Simulation summary

## Pt2AuGa [P4/mmm], (100) surface
r2SCAN results
work function: 4.79 eV

## UOF2 [P63/mmc]
r2SCAN+rVV10 results
energy of formation: -3.89 eV/atom
experiment: UOF2 (phase not stated): formation enthalpy = -1504.6 kJ/mol (298 K)

## B4 Eu1 Re4 [P4₂/n, tetragonal]
r2SCAN results
density: 13.38 g/cm³
cohesive energy: 6.68 eV/atom
states at Fermi level: 0.60 per eV per atom

## B3N2P [I-4m2], -2% biaxial strain in the (100) plane
PBEsol results
bulk modulus: 310 GPa

## Ir3 V1 [Pm-3m, cubic]
PBEsol results
lattice constant a: 3.796 Å
density: 19.05 g/cm³
mean distance to the nearest neighbour: 2.684 Å
mean distance from V to its 12 nearest neighbours: 2.684 Å
experiment: a = 3.812 Å (L1_2)

## K2 O7 Zn6 [C2/m, monoclinic]
r2SCAN results
energy of formation: -1.54 eV/atom

## RbGeI3 [R3c]
r2SCAN+rVV10 results
density: 4.38 g/cm³
energy above competing phases: 27 meV/atom
cohesive energy: 2.71 eV/atom

## Nb2Cr2CN [P4mm], (110) surface, 4.3 Å film
SevenNet-l3i5 (machine-learned potential) results
surface energy: 2.03 J/m2

## Al1 In1 O3 [R3m, rhombohedral], (0001) in-plane biaxial strain of -1.5%
PBEsol results
lowest optical phonon at the zone centre (negative if imaginary): 179.7 cm⁻¹
mean lattice thermal conductivity at 300 K: 30.62 W/(m K)
lattice thermal conductivity across the c axis at 300 K: 33.63 W/(m K)
lattice thermal conductivity along the c axis at 300 K: 24.60 W/(m K)
mean lattice thermal conductivity at 300 K with a single isotope of each element: 30.68 W/(m K)

## Sn impurity in Al₃₅Ga₁₀In₃N₄₈
r2SCAN (Freysoldt) results
(+/−) depth: 0.0192 eV
correlation energy U: 0.0511 eV
optical ionisation energy: 1.39 eV

## Ag1 Br6 Rb2 Rh1 [P-3m1, trigonal]
PBEsol results
energy of formation: -0.94 eV/atom

## Na2 O4 Si1 Zn1 [I-4, tetragonal]
HSE06 results
theoretical least direct gap: 5.56 eV
density: 3.38 g/cm³
energy above competing phases: 11 meV/atom
experiment: Na2 O4 Si1 Zn1 (Pc): density = 3.4 g/cm³ (single crystal)

## ZnInGaO4 [R3m]
r2SCAN results
electronic permittivity: 4.06
experiment: ZnInGaO4 (phase not stated): electronic permittivity = 3.6

## Ag2 Na1 O4 P1 [I-42m, tetragonal]
HSE06 results
volume: 13.6 Å³/atom

## B2 C1 Sc1 Ti1 [R3m, rhombohedral]
r2SCAN results
phonon-limited resistivity at 300 K: 14.2 μΩ cm

## RbAsO2 [I-4]
PBEsol results
theoretical band gap: 3.40 eV